We ran r2SCAN on Zn<sub>2</sub>NCl in No. 33 and found that its electron m* (∥ b) is 0.28 mₑ, its electron effective mass along the c axis is 0.29 mₑ and its m<sub>e</sub>* along a is 0.31 mₑ.